HSE06 predicts that Ni2PtO4 [Cmmm, orthorhombic] has a volume of the unit cell (Z = 2) of 152.2 Å³ and a volume per atom of 10.87 Å³.

PET-MAD-S 1.6+D3(BJ) (machine-learned potential) predicts that GaAlP2 [R3m] has a volume of the unit cell (hexagonal axes, 12 atoms) of 241.2 Å³.

HSE06 predicts that IrAg2CuAl4 [P3m1] has a volume of the unit cell of 126.6 Å³, a number of formula units Z of 1 and a volume per atom of 15.82 Å³.

PET-OMat-S (machine-learned potential) predicts that Fe3CoMnNi [P4mm] has a volume of the unit cell of 66.50 Å³ and a number of atoms in the cell of 6.

SCAN gives Ru2AgNi [P4mm, tetragonal] a volume of the unit cell (Z = 1) of 53.90 Å³.

LDA gives MgZnO2 [Pmmn] a volume of the unit cell of 73.74 Å³ and a number of formula units Z of 2.

r2SCAN+D3(BJ) predicts that urea (CH4N2O) has a volume of the unit cell of 139.9 Å³ and a number of atoms in the cell of 16.

r2SCAN+U gives Sr2ZrMoO6 [P21/c, monoclinic] a volume of the unit cell (Z = 2) of 267.8 Å³ and a volume per atom of 13.39 Å³.